First-principles data

Calculations on Na2CuScF7 [Pnma, #62] (at T = 300 K) with r²SCAN yield an ω at 50% κph accumulation of 54 1/cm and an ω at 90% κph accumulation of 267 1/cm.
With r²SCAN+U, we obtain for Rb2KPuF6 [C2/m, #12] a principal EFG component Vzz at the Rb site of -3.57 ×10²¹ V/m², a Rb-site field-gradient asymmetry parameter of 0.66, an unsigned quadrupole coupling constant (QCC) of Rb of 11.5 MHz, a maximum rubidium nuclear quadrupole resonance (NQR) frequency of 6.16 MHz, a principal EFG component Vzz at the K site of -1.04 ×10²¹ V/m² and a K-site field-gradient asymmetry parameter of 0.30.
With r²SCAN-L, we obtain for Rb2LiNiF6 [Fm-3m, #225] (ferromagnetic) (remark: doubtful: it includes the strain energy of another functional's geometry) a formation energy per atom of -2.56 eV/atom.
With r²SCAN, we obtain for Ti2Mo2C3 [R-3m] a volume per atom of 11.1 A^3/atom.